Computed values

Compound, Space group, Case, Functional, Remark, Highest Γ-point phonon frequency [cm⁻¹]
NaTlFe2Se4, "C2, No. 5", using the NaTlFe2S4 cell parameters, PBEsol, without LO-TO splitting, 371
MgIn2Te4 (magnesium indium telluride), "P-42m, No. 111", -, PET-OMat-S (machine-learned potential), without LO-TO splitting, 244